Q: What does DFT-r2SCAN give for Mg5CdS6 (C2/m)?
A: The vibrational entropy at 50 K is 18 J/(mol K), the vibrational entropy at 100 K is 84 J/(mol K), the vibrational entropy at 200 K is 224 J/(mol K), the vibrational entropy at 298 K is 328 J/(mol K), the vibrational entropy at 600 K is 527 J/(mol K) and the vibrational entropy at 1000 K is 678 J/(mol K).

Task: estimate the r2SCAN+rVV10 result for NiPtS4 (P2/m).
Answer: vibrational entropy at 50 K 10.8 J/(mol K), vibrational entropy at 100 K 36.0 J/(mol K), vibrational entropy at 200 K 95.4 J/(mol K), vibrational entropy at 298 K 144.0 J/(mol K), vibrational entropy at 600 K 241.2 J/(mol K) and vibrational entropy at 1000 K 316.2 J/(mol K)

Task: estimate the DFT-r2SCAN result for Ba4Ga2O7 (P2_1/c).
Answer: vibrational entropy at 50 K 49 J/(mol K), vibrational entropy at 100 K 135 J/(mol K), vibrational entropy at 200 K 277 J/(mol K), vibrational entropy at 298 K 381 J/(mol K), vibrational entropy at 600 K 586 J/(mol K) and vibrational entropy at 1000 K 748 J/(mol K)

Q: What does DFT-r2SCAN give for LaAl3(BO3)4 (R32)?
A: The vibrational entropy at 50 K is 10 J/(mol K), the vibrational entropy at 100 K is 42 J/(mol K), the vibrational entropy at 200 K is 140 J/(mol K), the vibrational entropy at 298 K is 242 J/(mol K), the vibrational entropy at 600 K is 492 J/(mol K) and the vibrational entropy at 1000 K is 718 J/(mol K).

Task: estimate the DFT-r2SCAN result for dysprosium oxide fluoride (DyOF) (R-3m).
Answer: vibrational entropy at 50 K 4.5 J/(mol K), vibrational entropy at 100 K 17.4 J/(mol K), vibrational entropy at 200 K 45.3 J/(mol K), vibrational entropy at 298 K 68.1 J/(mol K), vibrational entropy at 600 K 115.2 J/(mol K) and vibrational entropy at 1000 K 152.1 J/(mol K)

Task: estimate the DFT-r2SCAN result for KSnPS4 (P2_1/c).
Answer: vibrational entropy at 50 K 41.3 J/(mol K), vibrational entropy at 100 K 97.3 J/(mol K), vibrational entropy at 200 K 182.0 J/(mol K), vibrational entropy at 298 K 240.8 J/(mol K), vibrational entropy at 600 K 354.9 J/(mol K) and vibrational entropy at 1000 K 442.4 J/(mol K)

Q: What does DFT-r2SCAN give for Ba2BiSbO6 (R-3)?
A: The vibrational entropy at 50 K is 36 J/(mol K), the vibrational entropy at 100 K is 100 J/(mol K), the vibrational entropy at 200 K is 206 J/(mol K), the vibrational entropy at 298 K is 286 J/(mol K), the vibrational entropy at 600 K is 445 J/(mol K) and the vibrational entropy at 1000 K is 569 J/(mol K).

Q: What does r2SCAN+rVV10 give for ordered Mg0.5Cd0.5SnAs2 (I-4)?
A: The vibrational entropy at 50 K is 23.2 J/(mol K), the vibrational entropy at 100 K is 57.6 J/(mol K), the vibrational entropy at 200 K is 111.2 J/(mol K), the vibrational entropy at 298 K is 147.6 J/(mol K), the vibrational entropy at 600 K is 215.2 J/(mol K) and the vibrational entropy at 1000 K is 265.6 J/(mol K).

Task: estimate the DFT-r2SCAN result for Na2Cd(SeO4)2·2H2O (P21/c).
Answer: vibrational entropy at 50 K 42 J/(mol K), vibrational entropy at 100 K 122 J/(mol K), vibrational entropy at 200 K 264 J/(mol K), vibrational entropy at 298 K 378 J/(mol K), vibrational entropy at 600 K 623 J/(mol K) and vibrational entropy at 1000 K 832 J/(mol K)

Task: estimate the DFT-r2SCAN result for Hf2RuPdSb2 (I-42d).
Answer: vibrational entropy at 50 K 19.8 J/(mol K), vibrational entropy at 100 K 71.4 J/(mol K), vibrational entropy at 200 K 156.0 J/(mol K), vibrational entropy at 298 K 211.2 J/(mol K), vibrational entropy at 600 K 313.8 J/(mol K) and vibrational entropy at 1000 K 389.4 J/(mol K)

Task: estimate the r2SCAN+rVV10 result for HgBeTe2 (Pmc2_1).
Answer: vibrational entropy at 50 K 34.0 J/(mol K), vibrational entropy at 100 K 72.0 J/(mol K), vibrational entropy at 200 K 124.0 J/(mol K), vibrational entropy at 298 K 159.2 J/(mol K), vibrational entropy at 600 K 225.6 J/(mol K) and vibrational entropy at 1000 K 275.6 J/(mol K)

Q: What does r2SCAN+rVV10 give for K3BS3 (P21/c)?
A: The vibrational entropy at 50 K is 31.5 J/(mol K), the vibrational entropy at 100 K is 88.2 J/(mol K), the vibrational entropy at 200 K is 173.6 J/(mol K), the vibrational entropy at 298 K is 231.7 J/(mol K), the vibrational entropy at 600 K is 343.7 J/(mol K) and the vibrational entropy at 1000 K is 430.5 J/(mol K).